First-principles data

As2Se3Si3 (space group C2, no. 5)
functional: r²SCAN+rVV10
net magnetic moment: 0.00 μB per formula unit

Br6Na3Sm (space group R3, no. 146)
functional: r²SCAN+rVV10
remark: 4f moments left out
net magnetic moment: 0.00 μB per formula unit

MoPt2Se8V (space group P2/m, no. 10)
functional: rVV10
remark: another spin order may be lower
net magnetic moment: 1.59 μB per formula unit

copper(I) hexafluoroantimonate (space group Fm-3m, no. 225)
functional: DFT-HSE06
net magnetic moment: 0.00 μB per formula unit

AlHf3Mn4 (space group R-3m, no. 166)
functional: DFT (LDA)
remark: another spin order may be lower
net magnetic moment: 4.78 μB per formula unit

BaSrMn4P4 (space group P4/mmm)
functional: DFT-r2SCAN
net magnetic moment: 0.00 μB per formula unit

Li3NiFe3O8 (space group R-3m)
functional: r²SCAN+U
net magnetic moment: 0.00 μB per formula unit

CoNa2S2 (space group Ibam, no. 72)
functional: DFT-HSE06
remark: doubtful: it relaxed to a cell whose proportions differ from the given one's by over 8%; other calculations of this phase find no net moment
net magnetic moment: 3.0 μB per formula unit